## tetragonal spinel CuMn2O4
r2SCAN+U results
remark: has imaginary modes
phonon ω_min (imaginary modes negative): -109 cm⁻¹

## Bi2Pt2O7 pyrochlore
r2SCAN results
remark: has imaginary modes
phonon ω_min (imaginary modes negative): -16 cm⁻¹
maximum phonon frequency: 656 cm⁻¹

## monoclinic ordered GeSe0.25S0.75 in #6
r2SCAN+rVV10 results
remark: has imaginary modes
phonon ω_min (imaginary modes negative): -26 cm⁻¹
maximum phonon frequency: 329 cm⁻¹
frequency of the highest longitudinal optical (LO) mode at the Γ point: 324 cm⁻¹

## cubic Mg6CrO8 in #225
r2SCAN+U results
remark: has imaginary modes
phonon ω_min (imaginary modes negative): -142 cm⁻¹
maximum phonon frequency: 714 cm⁻¹
frequency of the highest longitudinal optical (LO) mode at the Γ point: 705 cm⁻¹

## 1T-VSe2 in #164
r2SCAN+rVV10 results
remark: has imaginary modes
phonon ω_min (imaginary modes negative): -21 cm⁻¹
maximum phonon frequency: 319 cm⁻¹

## orthorhombic CuHgSCl in #51
r2SCAN+rVV10 results
remark: has imaginary modes
phonon ω_min (imaginary modes negative): -25 cm⁻¹
maximum phonon frequency: 361 cm⁻¹
frequency of the highest longitudinal optical (LO) mode at the Γ point: 361 cm⁻¹

## tetragonal BaMnSb2 in #139
r2SCAN+rVV10 results
remark: has imaginary modes
phonon ω_min (imaginary modes negative): -132 cm⁻¹

## Ba2MgF6 in I4/mmm
r2SCAN results
remark: has imaginary modes
phonon ω_min (imaginary modes negative): -51 cm⁻¹
maximum phonon frequency: 593 cm⁻¹
frequency of the highest longitudinal optical (LO) mode at the Γ point: 593 cm⁻¹

## orthorhombic SrLuCuSe3 in #63
r2SCAN results
remark: has imaginary modes
phonon ω_min (imaginary modes negative): -8 cm⁻¹
maximum phonon frequency: 206 cm⁻¹
frequency of the highest longitudinal optical (LO) mode at the Γ point: 206 cm⁻¹

## ZnMnIn2F6 in Fm-3m
r2SCAN+U results
remark: has imaginary modes
phonon ω_min (imaginary modes negative): -42 cm⁻¹
maximum phonon frequency: 475 cm⁻¹

## orthorhombic NiGeO3 in #51
r2SCAN+U results
remark: has imaginary modes
phonon ω_min (imaginary modes negative): -59 cm⁻¹
maximum phonon frequency: 885 cm⁻¹
frequency of the highest longitudinal optical (LO) mode at the Γ point: 869 cm⁻¹

## monoclinic Ag6CuF8 in #12
r2SCAN results
remark: has imaginary modes
phonon ω_min (imaginary modes negative): -125 cm⁻¹